DFT results

Cs2Li2TiO4 (P-1, No. 2), at 300 K; r²SCAN; κL along a 1.2 W m-1 K-1; lattice thermal conductivity along the b axis 1.2 W m-1 K-1; lattice thermal conductivity along [001] 0.84 W m-1 K-1
TaRh2 (Pnma), at 300 K; r²SCAN (remark: metallic, and in good metals electrons carry most of the heat; the lattice part leaves out scattering by electrons, so may be too high); κL 3.9 W m-1 K-1; phonon thermal conductivity of the isotopically pure crystal 3.9 W m-1 K-1; lattice thermal conductivity at a grain size of 100 nm 3.2 W m-1 K-1; lattice thermal diffusivity 1.5 mm²/s; volumetric heat capacity at constant volume 2.62 MJ/(m³ K); heat-capacity-weighted relative anharmonic linewidth (% of phonon frequency) 1.3
Sr2FePdO6 (R-3, No. 148), at 300 K; r2SCAN+U (remark: These force constants put the top of the spectrum at 605 cm⁻¹, where frozen waves give 657, so the fit is doubtful; metallic, and in good metals electrons carry most of the heat; the lattice part leaves out scattering by electrons, so may be too high); κL 1.6 W m-1 K-1; phonon thermal conductivity of the isotopically pure crystal 1.6 W m-1 K-1; lattice thermal conductivity at a grain size of 100 nm 1.5 W m-1 K-1; lattice thermal diffusivity 0.55 mm²/s; volumetric heat capacity at constant volume 2.88 MJ/(m³ K); heat-capacity-weighted relative anharmonic linewidth (% of phonon frequency) 6.6
D03 FeCo3, at 600 K; r²SCAN (remark: metallic, and in good metals electrons carry most of the heat; by PBEsol, their part is 200 W/(m K) at 300 K; the lattice part leaves out scattering by electrons, so may be too high); κL 17 W m-1 K-1; phonon thermal conductivity of the isotopically pure crystal 17 W m-1 K-1; lattice thermal conductivity at a grain size of 100 nm 14 W m-1 K-1; lattice thermal diffusivity 4.6 mm²/s; volumetric heat capacity at constant volume 3.62 MJ/(m³ K); heat-capacity-weighted relative anharmonic linewidth (% of phonon frequency) 0.98
KDyS2 (R-3m, No. 166), at 300 K; r2SCAN+rVV10; κL along a 6.3 W m-1 K-1; lattice thermal conductivity along the b axis 6.3 W m-1 K-1; lattice thermal conductivity along [001] 3.1 W m-1 K-1
Fe3B7O13Cl (R3c), at 300 K; r2SCAN+U; κL along a 9.2 W m-1 K-1; lattice thermal conductivity along the b axis 9.2 W m-1 K-1; lattice thermal conductivity along [001] 11 W m-1 K-1
Pr3WO6Cl3 (P63/m, No. 176), at 600 K; r²SCAN; κL 1.8 W m-1 K-1; phonon thermal conductivity of the isotopically pure crystal 1.8 W m-1 K-1; lattice thermal conductivity at a grain size of 100 nm 1.6 W m-1 K-1; lattice thermal diffusivity 0.73 mm²/s; volumetric heat capacity at constant volume 2.48 MJ/(m³ K); heat-capacity-weighted relative anharmonic linewidth (% of phonon frequency) 4.5
1T-stannic selenide (P-3m1, No. 164), at 600 K; r2SCAN+rVV10; κL 3.4 W m-1 K-1; phonon thermal conductivity of the isotopically pure crystal 3.4 W m-1 K-1; lattice thermal conductivity at a grain size of 100 nm 2.6 W m-1 K-1; lattice thermal diffusivity 2.2 mm²/s; volumetric heat capacity at constant volume 1.56 MJ/(m³ K); heat-capacity-weighted relative anharmonic linewidth (% of phonon frequency) 3.4
TiAt2 (P-3m1), at 300 K; r2SCAN+rVV10; κL 3.0 W m-1 K-1; phonon thermal conductivity of the isotopically pure crystal 3.0 W m-1 K-1; lattice thermal conductivity at a grain size of 100 nm 2.3 W m-1 K-1; lattice thermal diffusivity 2.7 mm²/s; volumetric heat capacity at constant volume 1.12 MJ/(m³ K); heat-capacity-weighted relative anharmonic linewidth (% of phonon frequency) 1.0
Sm2OS2 (P21/c, No. 14), at 300 K; r²SCAN; κL along a 3.2 W m-1 K-1; lattice thermal conductivity along the b axis 4.0 W m-1 K-1; lattice thermal conductivity along [001] 3.5 W m-1 K-1
LaAgSe2 (P21/c, No. 14), at 300 K; r2SCAN+rVV10; κL along a 0.69 W m-1 K-1; lattice thermal conductivity along the b axis 1.0 W m-1 K-1; lattice thermal conductivity along [001] 0.94 W m-1 K-1
ZnInON (Pmc21, No. 26), at 300 K; r²SCAN; κL along a 34 W m-1 K-1; lattice thermal conductivity along the b axis 23 W m-1 K-1; lattice thermal conductivity along [001] 25 W m-1 K-1